Simulation summary

DFT (r2SCAN) predicts that Na3BiO4 in P2/c has a Froehlich coupling parameter of the electron polaron of 1.99, an electron polaron binding energy Ep of 103 meV, an electron polaron effective mass of 0.61 m₀ and a mean longitudinal optical phonon energy of 51 meV.
DFT (r2SCAN) predicts that MgZnTi2O6 in R3 has a Froehlich coupling parameter of the electron polaron of 4.42, an electron polaron binding energy Ep of 380 meV and a mean longitudinal optical phonon energy of 81 meV.